Calculated properties

CaZr2IrO8 (Cmmm)
functional: r²SCAN
electron DOS mass mde: 8.2 mₑ
effective density of states for electrons at room temperature: 5.8e+20 cm^-3
splitting between the lowest CB and the next like-spin CB: 0.19 eV
effective mass of holes: 1.4 mₑ
hole density-of-states effective mass: 4.0 mₑ
effective DOS Nv (T = 300 K): 2e+20 cm^-3

Ba4P3 (Pbam, No. 55)
functional: r2SCAN+rVV10
electron DOS mass mde: 0.87 mₑ
effective density of states for electrons at room temperature: 2.1e+19 cm^-3
CB1–CB2 separation: 0.16 eV
effective mass of holes: 1.2 mₑ
hole density-of-states effective mass: 1.1 mₑ
effective DOS Nv (T = 300 K): 3e+19 cm^-3

C9H7Br2NO2 (Cc, No. 9)
functional: r2SCAN+rVV10
electron DOS mass mde: 5.2 mₑ
effective density of states for electrons at room temperature: 3e+20 cm^-3
CB1–CB2 separation: 0.00 eV
effective mass of holes: 4.8 mₑ
hole density-of-states effective mass: 6.6 mₑ
effective DOS Nv (T = 300 K): 4.3e+20 cm^-3

Ra2CrNbO6 (Fm-3m, No. 225)
functional: r2SCAN+U
electron DOS mass mde: 2.0 mₑ
effective density of states for electrons at room temperature: 6.9e+19 cm^-3
splitting between the lowest CB and the next like-spin CB: 0.03 eV
effective mass of holes: 3.7 mₑ
hole density-of-states effective mass: 4.5 mₑ
effective DOS Nv (T = 300 K): 2.4e+20 cm^-3